Computed values

formula & space group & functional & remark & result \\
\hline
WCo$_{8}$ & No. 139 & hybrid DFT (HSE06) & doubtful & cell volume V (18 atoms) 220.2 Å³ \\
TiRu4Al3 & Im-3m & DFT (r2SCAN) & - & cell volume V 216.5 Å³; number of formula units Z 2 \\
CaGa$_{2}$ & No. 191 & DFT (PBEsol) & - & cell volume V 64.46 Å³; number of formula units Z 1 \\
Ni$_{3}$Fe & No. 139 & PET-OMat-S (machine-learned potential) & - & cell volume V (8 atoms) 87.85 Å³ \\